Calculated properties

LaMgAgZn in F-43m | r2SCAN meta-GGA | unit cell volume: 365.1 Å³ | number of formula units Z: 4